With HSE06 + SOC, we obtain for electrons in FeSi-type GaPd a Seebeck coefficient at 300 K and a carrier concentration of 1e+18 cm⁻³ of 8 uV/K, a Seebeck coefficient at 300 K and a carrier concentration of 1e+19 cm⁻³ of 8 uV/K, a Seebeck coefficient at 300 K and a carrier concentration of 1e+20 cm⁻³ of 8 uV/K and a Seebeck coefficient at 300 K and a carrier concentration of 1e+21 cm⁻³ of 8 uV/K.
Calculations on electrons in strontium tin selenide Sr₂SnSe₃ [Immm, #71] with r²SCAN + SOC yield a Seebeck coefficient at 300 K and a carrier concentration of 1e+18 cm⁻³ of -503 uV/K, a Seebeck coefficient at 300 K and a carrier concentration of 1e+19 cm⁻³ of -307 uV/K, a Seebeck coefficient at 300 K and a carrier concentration of 1e+20 cm⁻³ of -126 uV/K and a Seebeck coefficient at 300 K and a carrier concentration of 1e+21 cm⁻³ of -34 uV/K.
With HSE06 + SOC, we obtain for holes in GeS [P4/nmm, #129] a Seebeck coefficient at 300 K and a carrier concentration of 1e+18 cm⁻³ of 410 uV/K, a Seebeck coefficient at 300 K and a carrier concentration of 1e+19 cm⁻³ of 222 uV/K, a Seebeck coefficient at 300 K and a carrier concentration of 1e+20 cm⁻³ of 92 uV/K and a Seebeck coefficient at 300 K and a carrier concentration of 1e+21 cm⁻³ of 44 uV/K.
With HSE06 + SOC, we obtain for electrons in ordered Ba₀.₈Ca₀.₂F₂ [I4/m, #87] a Seebeck coefficient at 300 K and a carrier concentration of 1e+18 cm⁻³ of -411 uV/K, a Seebeck coefficient at 300 K and a carrier concentration of 1e+19 cm⁻³ of -219 uV/K, a Seebeck coefficient at 300 K and a carrier concentration of 1e+20 cm⁻³ of -72 uV/K and a Seebeck coefficient at 300 K and a carrier concentration of 1e+21 cm⁻³ of -26 uV/K.
With r²SCAN + SOC, we obtain for holes in AlO₂₄P₆Ta₃ [R3, #146] (remark: The holes are so heavy that they may hop rather than move in bands, which the calculation assumes) a Seebeck coefficient at 300 K and a carrier concentration of 1e+18 cm⁻³ of 712 uV/K, a Seebeck coefficient at 300 K and a carrier concentration of 1e+19 cm⁻³ of 514 uV/K, a Seebeck coefficient at 300 K and a carrier concentration of 1e+20 cm⁻³ of 320 uV/K and a Seebeck coefficient at 300 K and a carrier concentration of 1e+21 cm⁻³ of 147 uV/K.
With r²SCAN + SOC, we obtain for holes in lithium barium silicide LiBa₂Si₃ [Fddd, #70] (remark: The undoped crystal's own electrons and holes change the coefficient by 10 μV/K or more up to 10¹⁹ per cm³ at 300 K, up to 10²⁰ at 600 K and up to 10²¹ at 900 K, and the second set's often at heavier doping and lower temperature too. Those values, of which some even have their sign reversed, hang on the gap, and on giving electrons and holes the same relaxation time. r2SCAN usually makes a gap too narrow. HSE06 gives these bands a gap of 0.34 eV) a Seebeck coefficient at 300 K and a carrier concentration of 1e+19 cm⁻³ of 382 uV/K, a Seebeck coefficient at 300 K and a carrier concentration of 1e+20 cm⁻³ of 224 uV/K and a Seebeck coefficient at 300 K and a carrier concentration of 1e+21 cm⁻³ of 53 uV/K.
Calculations on electrons in iron zirconium telluride FeZrTe [F4̄3m, #216] with HSE06 + SOC yield a Seebeck coefficient at 300 K and a carrier concentration of 1e+18 cm⁻³ of -641 uV/K, a Seebeck coefficient at 300 K and a carrier concentration of 1e+19 cm⁻³ of -444 uV/K, a Seebeck coefficient at 300 K and a carrier concentration of 1e+20 cm⁻³ of -253 uV/K and a Seebeck coefficient at 300 K and a carrier concentration of 1e+21 cm⁻³ of -113 uV/K.
With HSE06 + SOC, we obtain for electrons in sodium copper oxide NaCuO₂ [C2/m, #12] a Seebeck coefficient at 300 K and a carrier concentration of 1e+18 cm⁻³ of -582 uV/K, a Seebeck coefficient at 300 K and a carrier concentration of 1e+19 cm⁻³ of -385 uV/K, a Seebeck coefficient at 300 K and a carrier concentration of 1e+20 cm⁻³ of -197 uV/K and a Seebeck coefficient at 300 K and a carrier concentration of 1e+21 cm⁻³ of -69 uV/K.
Calculations on electrons in magnesium gallium aluminum selenide MgGaAlSe₄ [I4̄, #82] with r²SCAN + SOC yield a Seebeck coefficient at 300 K and a carrier concentration of 1e+18 cm⁻³ of -318 uV/K, a Seebeck coefficient at 300 K and a carrier concentration of 1e+19 cm⁻³ of -140 uV/K, a Seebeck coefficient at 300 K and a carrier concentration of 1e+20 cm⁻³ of -56 uV/K and a Seebeck coefficient at 300 K and a carrier concentration of 1e+21 cm⁻³ of -34 uV/K.
Calculations on electrons in magnesium cadmium oxide MgCd₂O₃ [Cmc2₁, #36] with HSE06 + SOC yield a Seebeck coefficient at 300 K and a carrier concentration of 1e+18 cm⁻³ of -328 uV/K, a Seebeck coefficient at 300 K and a carrier concentration of 1e+19 cm⁻³ of -147 uV/K and a Seebeck coefficient at 300 K and a carrier concentration of 1e+20 cm⁻³ of -40 uV/K.
Calculations on holes in O₁₂Rh₂S₃ [R3̄, #148] with r²SCAN + SOC (remark: The holes are so heavy that they may hop rather than move in bands, which the calculation assumes) yield a Seebeck coefficient at 300 K and a carrier concentration of 1e+18 cm⁻³ of 792 uV/K, a Seebeck coefficient at 300 K and a carrier concentration of 1e+19 cm⁻³ of 593 uV/K, a Seebeck coefficient at 300 K and a carrier concentration of 1e+20 cm⁻³ of 395 uV/K and a Seebeck coefficient at 300 K and a carrier concentration of 1e+21 cm⁻³ of 195 uV/K.
Calculations on electrons in Sr₃In₅ intermetallic [Cmcm, #63] with HSE06 + SOC yield a Seebeck coefficient at 300 K and a carrier concentration of 1e+18 cm⁻³ of 5 uV/K, a Seebeck coefficient at 300 K and a carrier concentration of 1e+19 cm⁻³ of 5 uV/K, a Seebeck coefficient at 300 K and a carrier concentration of 1e+20 cm⁻³ of 6 uV/K and a Seebeck coefficient at 300 K and a carrier concentration of 1e+21 cm⁻³ of 13 uV/K.
Calculations on electrons in B₆F₂O₁₁Sr₃ [P2₁, #4] with HSE06 + SOC yield a Seebeck coefficient at 300 K and a carrier concentration of 1e+18 cm⁻³ of -427 uV/K, a Seebeck coefficient at 300 K and a carrier concentration of 1e+19 cm⁻³ of -235 uV/K and a Seebeck coefficient at 300 K and a carrier concentration of 1e+20 cm⁻³ of -80 uV/K.
Calculations on holes in Ba3Se2S [P-3m1] with HSE06 + SOC yield a Seebeck coefficient at 300 K and a carrier concentration of 1e+18 cm⁻³ of 528 uV/K, a Seebeck coefficient at 300 K and a carrier concentration of 1e+19 cm⁻³ of 334 uV/K, a Seebeck coefficient at 300 K and a carrier concentration of 1e+20 cm⁻³ of 162 uV/K and a Seebeck coefficient at 300 K and a carrier concentration of 1e+21 cm⁻³ of 77 uV/K.
With HSE06 + SOC, we obtain for holes in alpha-OSn [P4/nmm, #129] a Seebeck coefficient at 300 K and a carrier concentration of 1e+18 cm⁻³ of 464 uV/K, a Seebeck coefficient at 300 K and a carrier concentration of 1e+19 cm⁻³ of 367 uV/K, a Seebeck coefficient at 300 K and a carrier concentration of 1e+20 cm⁻³ of 172 uV/K and a Seebeck coefficient at 300 K and a carrier concentration of 1e+21 cm⁻³ of 32 uV/K.
With r²SCAN + SOC, we obtain for holes in ytterbium zinc arsenide YbZn₂As₂ [P3̄m1, #164] (remark: The undoped crystal's own electrons and holes change the coefficient by 10 μV/K or more up to 10²¹ per cm³ at 300 K, up to 10²¹ at 600 K and up to 10²¹ at 900 K, and the second set's often at heavier doping and lower temperature too. Those values, of which some even have their sign reversed, hang on the overlap, and on giving electrons and holes the same relaxation time. r2SCAN can close a real gap. HSE06 gives these bands a gap of 0.55 eV; The holes are so heavy that they may hop rather than move in bands, which the calculation assumes) a Seebeck coefficient at 300 K and a carrier concentration of 1e+18 cm⁻³ of -50 uV/K, a Seebeck coefficient at 300 K and a carrier concentration of 1e+19 cm⁻³ of -50 uV/K, a Seebeck coefficient at 300 K and a carrier concentration of 1e+20 cm⁻³ of -51 uV/K and a Seebeck coefficient at 300 K and a carrier concentration of 1e+21 cm⁻³ of -54 uV/K.